[r²SCAN+rVV10] Sn0.46In0.27Hf0.16Ga0.11O1.81 glass (remark: a learned potential made the glass; this method failed its lab check; its conductivities tend to be low): κ at 300 K in the Allen-Feldman model = 0.799 W/m·K, heat diffusivity at 300 K = 0.322 mm²/s
[r²SCAN+rVV10] Si0.53Mg0.3Al0.17O1.615 glass (remark: a learned potential made the glass; this method failed its lab check; its conductivities tend to be low): κ at 300 K in the Allen-Feldman model = 1.04 W/m·K, heat diffusivity at 300 K = 0.497 mm²/s